[r2SCAN+rVV10 shifted to the HSE06 gap] K3AgZr2Se6 [C2/m]: calculated absorption onset relative to the band gap = 0.15 eV, energy at which direct absorption first reaches 10 per micrometre = 2.20 eV, absorption coefficient at 589 nm from direct transitions = 0.57 per μm, theoretical maximum power conversion efficiency of a 0.5 μm thick solar cell from direct absorption = 19.1 %
[SOGGA] VNbMo₆ [No. 38]: D(E) averaged from about 0.2 eV below to about 0.2 eV above EF = 0.518 states/eV per atom
[DFT (r2SCAN)] PbEu(OH)₂Br₂ [No. 8]: closest O–H contact distance = 0.97 angstrom, closest Pb–O contact distance = 2.35 angstrom, closest Eu–O contact distance = 2.48 angstrom, closest H–Br contact distance = 2.84 angstrom
[hybrid DFT (HSE06)] ZnWO3F2 [Cmcm]: calculated band gap = 5.06 eV
[r2SCAN+U] Cr2TeO6 [P42/mnm]: single-crystal elastic constant C11 = 289 GPa, single-crystal elastic constant C12 = 197 GPa, single-crystal elastic constant C13 = 145 GPa, single-crystal elastic constant C33 = 463 GPa, single-crystal elastic constant C44 = 126 GPa, single-crystal elastic constant C66 = 227 GPa
[r2SCAN+rVV10] Re(0001) on ScPO₄(100) (zircon structure) (remark: this method failed a lab check: a work of adhesion's change between two substrates): interfacial cleavage energy = 0.86 J/m², work of adhesion (limited to the metal's work of cohesion) = 0.86 J/m², equilibrium contact angle = 137 deg
[SevenNet-0 (machine-learned potential)] MgMnZn₄Se₆ [No. 174]: mean atomic volume = 23.2 Å^3/atom
[DFT (r2SCAN)] Hf4Mn3Ru [P4/mmm]: mean Bader basin volume V_Bader of Hf = 14.4 Å³, mean Bader basin volume V_Bader of Mn = 17.6 Å³, mean Bader basin volume V_Bader of Ru = 21.2 Å³
[DFT (r2SCAN)] Ag₃Cu₃P₂S₈ [No. 1]: distance to the convex hull = 6 meV atom⁻¹, crystal binding energy relative to isolated atoms = 3.48 eV/atom, calculated density = 4.50 g/cm³
[DFT (r2SCAN)] GdScZn₄ [No. 191], Mössbauer signal from 155Gd nuclei: Gd isomer shift relative to the SmPd₃ source = 0.44 mm/s, gadolinium nuclear quadrupole coupling e²Qq = -5.19 mm/s, EFG Vzz (Gd) = -11.8 ×10²¹ V/m², Gd-site field-gradient asymmetry parameter = 0.00
[r2SCAN+rVV10] HgC4N2H4Cl2 [Imma]: n(Hg 5d) per atom summed over filled states = 10, centre of gravity of the occupied Hg 5d states with respect to the top of the valence band = -5.15 eV, n(C 2p) per atom summed over filled states = 2.7, centre of gravity of the occupied C 2p states with respect to the top of the valence band = -5.39 eV, n(N 2p) per atom summed over filled states = 3.0, centre of gravity of the occupied N 2p states with respect to the top of the valence band = -4.60 eV
[DFT (r2SCAN)] lithium indium molybdate (LiInMo₂O₈) [No. 15], absolute temperature 300 K: cubic anharmonicity of the forces at classical thermal amplitudes as a percentage of the harmonic term = 14, 4ph percentage of the scattering rate of heat-carrying modes = 6, percentage of κ_lat carried by phonon coherences = 13
[r2SCAN+rVV10] Y₅Sn₂Bi₂ [No. 64]: n(Y 4d) per atom summed over filled states = 2.0, occupied Y 4d band centre relative to EF = -2.21 eV, n(Sn 5s) per atom summed over filled states = 1.3, occupied Sn 5s band centre relative to EF = -7.76 eV, n(Sn 5p) per atom summed over filled states = 3.1, occupied Sn 5p band centre relative to EF = -2.40 eV
[SevenNet-l3i5 (machine-learned potential)] Ir₂ZnAl [No. 139]: mean atomic volume = 13.8 Å^3/atom
[BEEF-vdW] SrCaAu2Sn2 [P-3m1]: E_form = -0.68 eV/atom
[HSE06 + SOC] B20 ruthenium monosilicide: undoped Seebeck coefficient α at 600 K (scattering rate ∝ DOS) = 371 μV/K, undoped Seebeck coefficient α at 900 K (scattering rate ∝ DOS) = 232 μV/K